Q: What does MACE-MPA-0 (machine-learned potential) give for the V-Rh-Ga compound V2RhGa (P4/mmm)?
A: The unit cell volume is 55.02 Å³, the number of atoms in the cell is 4 and the volume per atom is 13.75 Å³.

Task: estimate the GGA-PBEsol result for the Au-Pd-In compound AuPd2In (P4/mmm).
Answer: unit cell volume (Z = 1) 64.94 Å³

Task: estimate the HSE06+D3 result for C12H10Cl2HgN2O4 (P-1).
Answer: volume of the unit cell (Z = 1) 353.2 Å³

Q: What does PET-MAD-S 1.6+D3(BJ) (machine-learned potential) give for Al2AsSb (R3m)?
A: The unit cell volume (hexagonal axes) is 309.2 Å³ and the number of formula units Z is 3.